{"formula": "Ta2CaNaN4", "sg": "R-3m", "xc": "r²SCAN+rVV10", "width of the transparency window above the lowest plasmon [eV]": 0.91, "bandwidth of hyperbolic dispersion [eV]": 0.00, "chroma in the L*a*b* color space": 16, "CIELAB lightness": 55, "CIELAB red–green component": -4, "b*": -15}
{"formula": "Ag2BeCl6", "sg": "C222", "xc": "r²SCAN+rVV10", "width of the transparency window above the lowest plasmon [eV]": 2.29, "bandwidth of hyperbolic dispersion [eV]": 2.32, "chroma in the L*a*b* color space": 24, "CIELAB lightness": 69, "CIELAB red–green component": -7, "b*": 23}
{"formula": "LuRbI3", "sg": "P6_3/mmc", "xc": "r²SCAN+rVV10", "width of the transparency window above the lowest plasmon [eV]": 3.00, "bandwidth of hyperbolic dispersion [eV]": 0.71, "chroma in the L*a*b* color space": 4, "CIELAB lightness": 35, "CIELAB red–green component": 0.00, "b*": -4}
{"formula": "ThIBr", "sg": "P6_3/mmc", "xc": "DFT-r2SCAN", "width of the transparency window above the lowest plasmon [eV]": 0.00, "bandwidth of hyperbolic dispersion [eV]": 0.25, "chroma in the L*a*b* color space": 11, "CIELAB lightness": 53, "CIELAB red–green component": 10, "b*": 4}
{"formula": "half-Heusler PdMgSb", "sg": "F-43m", "xc": "DFT-r2SCAN", "width of the transparency window above the lowest plasmon [eV]": 0.32, "bandwidth of hyperbolic dispersion [eV]": 0.00, "chroma in the L*a*b* color space": 59, "CIELAB lightness": 51, "CIELAB red–green component": 58, "b*": -10}
{"formula": "Hf4N5", "sg": "I4/m", "xc": "DFT-r2SCAN", "width of the transparency window above the lowest plasmon [eV]": 0.76, "bandwidth of hyperbolic dispersion [eV]": 0.00, "chroma in the L*a*b* color space": 18, "CIELAB lightness": 51, "CIELAB red–green component": -2, "b*": -18}
{"formula": "ordered AgTe0.25S1.75", "sg": "Pm", "xc": "DFT-r2SCAN", "width of the transparency window above the lowest plasmon [eV]": 0.00, "bandwidth of hyperbolic dispersion [eV]": 0.00, "chroma in the L*a*b* color space": 26, "CIELAB lightness": 45, "CIELAB red–green component": 25, "b*": 6}
{"formula": "WTlO3", "sg": "Pm-3m", "xc": "DFT-r2SCAN", "width of the transparency window above the lowest plasmon [eV]": 0.47, "bandwidth of hyperbolic dispersion [eV]": 0.00, "chroma in the L*a*b* color space": 27, "CIELAB lightness": 37, "CIELAB red–green component": -3, "b*": -27}